Simulation summary

r2SCAN+rVV10 predicts that monoclinic ScFeSe3 (C2/m, no. 12) (remark: the magnetic order is undecided) has a magnetic moment per formula unit of 0.07 μB.
r2SCAN+rVV10 gives trigonal BiCoRbCl6 (P312, no. 149) (remark: another spin order may be lower) a magnetic moment per formula unit of 3.00 μB.